Formula  Space group  Theory  Result  experiment
Ag3FePd12  P4/mmm  r²SCAN  magnetic moment at the Fe site 3.58 Bohr magnetons  -
TiVAl2  I4/mmm  r²SCAN  magnetic moment at the Ti site -0.79 Bohr magnetons; magnetic moment at the V site 1.30 Bohr magnetons; magnetic moment at the Al site -0.04 Bohr magnetons  -
GaIn3Sc12  P4/mmm  r²SCAN  magnetic moment at the Ga site -0.09 Bohr magnetons  -
NpO6SrZr  P-31c  r²SCAN  magnetic moment at the Np site 1.01 Bohr magnetons; magnetic moment at the O site -0.04 Bohr magnetons  -
CrRb2Se3  Cmcm  r2SCAN+rVV10  magnetic moment at the Cr site 2.34 Bohr magnetons  -
MgMn4S8  F-43m  r²SCAN  magnetic moment at the Mn site 3.48 Bohr magnetons  -
AmNp2O6  P-3m1  r2SCAN+U  magnetic moment at the Np site 2.61 Bohr magnetons; magnetic moment at the Am site 4.98 Bohr magnetons  -
CrFe3Ta4  P4/mmm  r²SCAN  magnetic moment at the Cr site -0.76 Bohr magnetons  -
BaLaMnSe3  Cmcm  r2SCAN+rVV10  magnetic moment at the La site -0.09 Bohr magnetons; magnetic moment at the Mn site 3.90 Bohr magnetons  -
B2 CoFe  -  r²SCAN  magnetic moment at the Fe site 3.09 Bohr magnetons; magnetic moment at the Co site 1.96 Bohr magnetons  ordered moment = 2.9 μB (for Fe), ordered moment = 1.8 μB (ordered CsCl type, for Co, approximate)
CoCuPd2  R-3m  r²SCAN  magnetic moment at the Co site 2.21 Bohr magnetons; magnetic moment at the Pd site 0.20 Bohr magnetons  -
Ba6AlSb2  P-62m  r2SCAN+rVV10  magnetic moment at the Al site -0.09 Bohr magnetons  -
Tl3Mn2HfTe6  C2/m  r2SCAN+rVV10  magnetic moment at the Mn site 4.37 Bohr magnetons; magnetic moment at the Hf site 0.08 Bohr magnetons  -
CuKNiSe3  P2_1/m  r²SCAN  magnetic moment at the Cu site -0.04 Bohr magnetons; magnetic moment at the Ni site 0.30 Bohr magnetons  -
Cl7Cs4Pu  C2/m  r2SCAN+rVV10  magnetic moment at the Pu site 4.68 Bohr magnetons  -
Cs3Sb2  C2/c  r2SCAN+rVV10  magnetic moment at the Sb site 0.15 Bohr magnetons  -
CrH8Na6  Fm-3m  r²SCAN  magnetic moment at the Cr site 2.46 Bohr magnetons  -
CuLaNO  P4/nmm  r²SCAN  magnetic moment at the Cu site 0.43 Bohr magnetons; magnetic moment at the N site 0.48 Bohr magnetons  -
B3Fe8Si2  Pmmn  r²SCAN  magnetic moment at the Si site -0.09 Bohr magnetons  -
Ga2UCl6  P21/c  r2SCAN+U  magnetic moment at the U site 1.87 Bohr magnetons  -
B2MoO6Sr  R-3  r2SCAN+U  magnetic moment at the Mo site 1.18 Bohr magnetons  -
Cl6CsNpRb2  P2_1/c  r2SCAN+U  magnetic moment at the Np site 3.70 Bohr magnetons  -
Br8Ga2PaPb  P2/m  r2SCAN+rVV10  magnetic moment at the Pa site 0.97 Bohr magnetons  -
LiScPuCl6  P-31c  r2SCAN+U  magnetic moment at the Sc site 0.14 Bohr magnetons; magnetic moment at the Pu site 5.40 Bohr magnetons  -
AlMnRuV  P4mm  r²SCAN  magnetic moment at the V site -1.39 Bohr magnetons; magnetic moment at the Mn site 3.15 Bohr magnetons; magnetic moment at the Ru site 0.26 Bohr magnetons; magnetic moment at the Al site -0.04 Bohr magnetons  -
C5H6N2NiO6  P-1  r2SCAN+U+rVV10  magnetic moment at the Ni site 1.71 Bohr magnetons  -
AlFe8Ta2Ti  P3m1  r²SCAN  magnetic moment at the Ti site -0.84 Bohr magnetons; magnetic moment at the Al site -0.10 Bohr magnetons  -
Al2MnNi2Pt2Ti  P-4m2  r²SCAN  magnetic moment at the Ti site 0.15 Bohr magnetons; magnetic moment at the Mn site 3.90 Bohr magnetons; magnetic moment at the Ni site 0.44 Bohr magnetons; magnetic moment at the Pt site 0.13 Bohr magnetons  -
BaEuAg2As2  P-3m1  r2SCAN+rVV10  magnetic moment at the Eu site 6.86 Bohr magnetons  -
Cr2FeCo9  P4/mmm  r²SCAN  magnetic moment at the Cr site -2.81 Bohr magnetons; magnetic moment at the Fe site 3.02 Bohr magnetons  -
Sc7RhCl12  R-3  r²SCAN  magnetic moment at the Rh site 0.04 Bohr magnetons  -
Mn2FeAlO6  P1  r2SCAN+U  magnetic moment at the Fe site -3.90 Bohr magnetons  -